Calculated properties

CsLaS₂ [R3̄m, No. 166] was studied in r2SCAN, where its volumetric mass density equals 4.24 g/cm^3, its E_compound − E_competing phases equals -143 meV/atom and its cohesive energy of the solid equals 4.81 eV per atom.
Within PBEsol, ZrGa3 [I4/mmm] is found to have a basal-plane ρλ of 14.75 10⁻¹⁶ Ω m² and a ρλ along the c-axis of 16.16 10⁻¹⁶ Ω m².
Zr2Ga [I4/mcm] was studied in r²SCAN with the coupling to phonons, where its γ (r2SCAN) equals 9.09 mJ/(mol K²).
Within rVV10, Al₂Pb₂Te₅ [P3̄m1, No. 164] is found to have a total magnetic moment per atom of 0.00 Bohr magnetons per atom.
AlGa₂NP₂ [I4̄m2, No. 119] was studied in PBEsol, where its polycrystalline shear wave velocity equals 3.773 km/s and its elastic-constant Debye temperature TD equals 486.7 K.
Within r²SCAN+D4, MoO₆W [Pm, No. 6] is found to have a volumetric mass density of 6.24 g/cm^3 and an E_compound − E_competing phases of 51 meV/atom.
Within PBEsol, CoNb₂NiSi₂ [R3̄m, No. 166] (remark: doubtful) is found to have a density of electronic states g(E) within roughly 0.2 eV on either side of the Fermi level of 0.498 states/eV per atom.
Within r2SCAN, Al₂Ni [Fm3̄m, No. 225] is found to have a formation energy per atom of -0.45 eV per atom.
Within r²SCAN+rVV10, NaTlS2 [R-3m] is found to have an electron effective mass m* of 0.40 m0.
Ga₂LuMg₂ [I4/mmm, No. 139] was studied in r2SCAN, where its volumetric mass density equals 5.87 g/cm^3, its E_compound − E_competing phases equals 41 meV/atom, its cohesive energy of the solid equals 3.04 eV per atom and its electronic DOS g(EF) equals 0.29 per eV per atom.
B₂CaIr₂ [I4/mmm, No. 139] was studied in PBE, where its total magnetic moment per atom equals 0.00 Bohr magnetons per atom.
Within PBE, MgSSeZn [Pmm2, No. 25] (+2.4% biaxial strain in the (010) plane) is found to have a V/N of 24.0 Å3/atom.